{"formula": "Cs6Lu8O18", "sg": "P-1, #2", "case": "gap: HSE06, wavelength: 589, thickness: 500", "xc": "r²SCAN", "calculated Kane parameter Ep for the transition across the lowest direct bandgap [eV]": 0.10}